DFT results

Within r²SCAN, scandium indium nitride (ScInN2) (I41/amd) is found to have a directionally averaged hole effective mass (harmonic mean) of 0.565 m0.

calcium titanium oxide (Ca2TiO4) (I4/mmm) was studied in r2SCAN shifted to the HSE06 gap, where its index of refraction at 589 nm for light polarized perpendicular to the c-axis equals 2.11 and its c-axis refractive index at 589 nm equals 2.15.